First-principles data

Formula  Space group  System  Method  Result
Ti3V2Hf3  Immm  at 8 GPa  r²SCAN  maximum distance from Ti to its first-shell neighbors 3.472 Å; volume strain ε_V -5.946 %
Hf2ZrTiO8  C2/m  +0.5% biaxial strain in the (001) plane  HSE06  maximum distance from Ti to its first-shell neighbors 2.005 Å; out-of-plane strain ε_⊥ for the (001) orientation -0.641 %